Calculated properties

r²SCAN gives zircon-type TmVO₄ a ρ of 6.14 g/cm³ and a formation energy ΔEcp relative to the most competing phases of -149 meV/atom.

r²SCAN gives CaScSi₂ in Amm2, no. 38 a Sc quadrupolar coupling magnitude of 4.90 MHz and a max. NQR freq. (Sc) of 1.01 MHz.

r2SCAN+rVV10 predicts that C₁₁H₉NO₄ in P2₁, no. 4 has an E_hull of 194 meV/atom, a cohesive energy of 5.23 eV atom⁻¹ and a ρ of 1.56 g/cm³.

r²SCAN gives RbTi5Se8 in C2/m a distance between the nearest titanium and selenium atoms of 2.51 Å and a distance between the nearest rubidium and selenium atoms of 3.54 Å.